Calculated properties

tetragonal BaTiO3, Fe_Ba by HSE06 (remark: By its imaginary polar vibration the perfect crystal would distort at 0 K, and these numbers are for the undistorted form) → structural relaxation energy after a defect of charge 0 captures a hole 1.59 eV, mean phonon energy E_ph for capture of a hole by the 0 charge state 47 meV, lower bound on the Huang–Rhys factor S for hole capture in charge state 0 33.8, classical energy barrier for hole capture by multiphonon emission at charge 0 0.00 eV
zincblende SiC, Ge_C by HSE06 → Franck–Condon relaxation energy on electron trapping by the +1 charge state 0.36 eV, mean energy of the phonons coupled to electron capture by a center of charge +1 84 meV, lower-bound Huang-Rhys factor for capture of an electron by the defect with charge +1 4.3, classical barrier for nonradiative electron capture in the +1 charge state 1.33 eV, luminescence band maximum for radiative capture of an electron by the defect with charge +1 1.39 eV, free-to-bound emission linewidth at room temperature (electron capture in charge state +1) 0.43 eV
Cu2MgO4 [I41/a], Cu on Mg's site by r2SCAN with HSE06 band edges → structural relaxation energy after a defect of charge 0 captures a hole 0.17 eV, mean phonon energy E_ph for capture of a hole by the 0 charge state 43 meV, lower bound on the Huang–Rhys factor S for hole capture in charge state 0 3.9, emission bandwidth at room temperature for hole capture by a center of charge 0 0.24 eV
Hg2P2O7·2H2O [P-1], Hg_i by r2SCAN with HSE06 band edges (remark: further charges may be stable) → Franck–Condon relaxation energy on electron trapping by the +1 charge state 1.55 eV, mean energy of the phonons coupled to electron capture by a center of charge +1 41 meV, classical barrier for nonradiative electron capture in the +1 charge state 0.09 eV, free-to-bound emission linewidth at room temperature (electron capture in charge state +1) 0.73 eV